First-principles data

| crystal | symmetry | functional | result |
|---|---|---|---|
| MgPb | P63/mmc | PET-OMat-S (machine-learned potential) | unit cell volume 113.9 Å³; number of formula units Z 2; volume per atom 28.49 Å³ |
| BiScSe | P4/nmm | r²SCAN+rVV10 | volume of the unit cell 151.2 Å³; number of formula units Z 2; volume per atom 25.20 Å³ |
| NaScO2 | R-3m | DFT-HSE06 | unit-cell volume (hexagonal axes, 12 atoms) 168.9 Å³; volume per atom 14.07 Å³ |
| Co3Al | P4/mmm | DFT-r2SCAN | volume of the unit cell 45.56 Å³; number of formula units Z 1; volume per atom 11.39 Å³ |
| Pt3Hg3In2 | Pm | DFT-PBE | unit cell volume (8 atoms) 171.5 Å³ |
| fcc Ru | - | DFT (LDA) | unit-cell volume (4 atoms) 52.67 Å³; volume per atom 13.17 Å³ |
| ReIrAl3 | I41/amd | DFT-r2SCAN | volume of the unit cell (Z = 8) 554.8 Å³ |
| Pb2UO5 | P21/c | HSE06+D3 | volume of the conventional unit cell 518.4 Å³; number of formula units Z 4 |
| Na2PdS8O26 | P21/c | DFT-r2SCAN | volume of the conventional unit cell (Z = 2) 1040 Å³ |
| RbPS3 | Immm | SCAN+rVV10 | volume of the unit cell (Z = 4) 533.8 Å³ |
| Sc6Zr2O | C2/m | DFT-r2SCAN | volume of the unit cell 384.3 Å³; number of atoms in the cell 18; volume per atom 21.35 Å³ |
| Gd3Sc3TeO12 | R3 | HISS | volume of the unit cell (hexagonal axes) 720.4 Å³; number of atoms in the cell 57 |
| PbCd5Se6 | R3 | DFT-HSE06 | unit cell volume (hexagonal axes) 1100 Å³; number of formula units Z 3; volume per atom 30.56 Å³ |
| Pd2CuAl | Fmmm | r²SCAN+SOC | cell volume V (Z = 4) 217.1 Å³; volume per atom 13.57 Å³ |
| Sn5STe4 | C2/m | DFT-PBEsol | cell volume V 585.5 Å³; number of atoms in the cell 20; volume per atom 29.27 Å³ |
| Cu3Au3Sn2 | Amm2 | DFT-PBEsol | unit cell volume (16 atoms) 264.7 Å³ |
| LiSbBr4 | P2/m | r²SCAN+rVV10 | conventional cell volume (Z = 1) 173.5 Å³; volume per atom 28.91 Å³ |
| In2Ga2As3Sb | P3m1 | GAM | unit cell volume (8 atoms) 237.8 Å³ |
| Cs2LiAuI6 | I4/mmm | r²SCAN+rVV10 | unit-cell volume 811.4 Å³; number of formula units Z 2 |
| CaBiSbTiO6 | R3 | MACE-MPA-0 (machine-learned potential) | conventional cell volume (hexagonal axes) 456.2 Å³; number of atoms in the cell 30; volume per atom 15.21 Å³ |
| Ti2PdCu2 | P4/nmm | DFT-PBEsol | conventional cell volume (Z = 2) 139.1 Å³; volume per atom 13.91 Å³ |
| FeS2O6F2 | P-1 | r²SCAN+U | volume of the conventional unit cell 157.2 Å³; number of atoms in the cell 11; volume per atom 14.29 Å³ |
| CsZnAs | Cmcm | DFT (LDA) | cell volume 346.1 Å³; number of formula units Z 4 |
| WNi2 | Immm | DFT-PBEsol | cell volume (Z = 2) 72.13 Å³; volume per atom 12.02 Å³ |